Computed values

We ran r2SCAN+rVV10 on NdSb3Te6 [R3m] and found that its volume of the conventional unit cell (hexagonal axes) is 1016 Å³ and its number of atoms in the cell is 30.
When LiCaP [P-6m2] is calculated with r²SCAN, the volume of the conventional unit cell is 59.73 Å³, the number of formula units Z is 1 and the volume per atom is 19.91 Å³.